First-principles data

With DFT (r2SCAN), we obtain for the (100) surface of TiIr in P4/mmm (ending in half a plane of Ir over Ti) an outward displacement of the outermost Ir atoms relative to the slab centre of -0.29 Å.

Calculations on the (0 1 1) surface plane of Sc5As2Se in Pnma, orthorhombic (terminated by As over Sc) with DFT (r2SCAN) yield an outward displacement of the outermost As atoms relative to the slab centre of -0.12 Å.

Calculations on the (10-10) surface plane of Al2H3P3O9 in P63/m, hexagonal (terminated by H over P) with DFT (r2SCAN) yield an outward displacement of the outermost H atoms relative to the slab centre of -0.56 Å.

Calculations on the (10-1) surface of Y4In2O in P21/m (ending in In over 3 Y) with DFT (r2SCAN) yield an outward displacement of the outermost In atoms relative to the slab centre of 0.10 Å.

Calculations on the (0 1 1) surface plane of Rh3Si4 in Pnma, orthorhombic (terminated by Si over RhSi) with DFT (r2SCAN) yield an outward displacement of the outermost Si atoms relative to the slab centre of -0.29 Å.

With r2SCAN+rVV10, we obtain for the (10-10) surface plane of HgRb6Se4 in P63mc, hexagonal (terminated by 2 Rb over Se) an outward displacement of the outermost Rb atoms relative to the slab centre of -0.07 Å.

With r2SCAN+U, we obtain for the (0 1 0) surface plane of Ru2CoBa3O9 in Cmcm, orthorhombic (terminated by half a plane of Ba2Co2 over O) an outward displacement of the outermost Co atoms relative to the slab centre of -0.60 Å and an outward displacement of the outermost Ba atoms relative to the slab centre of -0.15 Å.